tetragonal Co$_2$Cu$_2$Al [I4/mmm]
functional: BEEF-vdW
remark: another spin order may be lower
magnetic moment: 1.27 μB/formula unit

monoclinic NaMnO$_2$
functional: r2SCAN+U
net moment: 0.00 μB/formula unit

tetragonal Mo$_3$Fe$_3$Ga$_2$C$_2$ [P$\bar{4}$m2]
functional: WC
remark: another spin order may be lower
total magnetic moment per formula unit: 4.76 μB

monoclinic Ca$_5$AgO$_6$ [C2/m]
functional: DFT-r2SCAN
magnetic moment per formula unit: 0.00 μB

orthorhombic LiAuS [Cmcm]
functional: vdW-DF-cx
net magnetic moment: 0.00 μB per formula unit

orthorhombic MnCr$_2$NbO$_8$ [Imm2]
functional: r2SCAN+U
magnetic moment: 8.00 μB per formula unit

ScHfAlSi2 [Imm2]
functional: DFT-r2SCAN
magnetic moment per formula unit: 0.00 μB

tetragonal Mn$_2$NiZn [P4/mmm]
functional: DFT-r2SCAN
remark: another spin order may be lower
magnetic moment: 8.22 μB per formula unit